{"compound": "trigonal Mg3La3PdAu2", "space_group": "No. 157", "method": "DFT (PBEsol)", "electronic DOS in a window of about ±0.4 eV centered on the Fermi energy [states/eV per atom]": 0.858}
{"compound": "orthorhombic Fe3CoPtNi7", "space_group": "No. 25", "method": "vdW-DF-cx", "electronic DOS in a window of about ±0.4 eV centered on the Fermi energy [states/eV per atom]": 0.862, "electron spin polarization in an energy window around E_F [%]": -55.68, "maximum atom-resolved spin moment [μ_B]": 2.871}
{"compound": "trigonal SnW3Se8", "space_group": "No. 164", "method": "LDA+SOC", "electronic DOS in a window of about ±0.4 eV centered on the Fermi energy [states/eV per atom]": 0.570}
{"compound": "tetragonal AuAg2", "space_group": "No. 139", "system": "Pd substitutional on Ag, site fraction 1/18", "method": "DFT (PBEsol)", "remark": "doubtful", "electronic DOS in a window of about ±0.4 eV centered on the Fermi energy [states/eV per atom]": 0.238}